Calculated properties

Task: estimate the Meep, on r²SCAN result for LiPtIn2 [Fm-3m] (gap: HSE06).
Answer: best focus (BF) difference between two pitches on the photomask 8.8 nm and dense-line contrast of the mask 93.5 %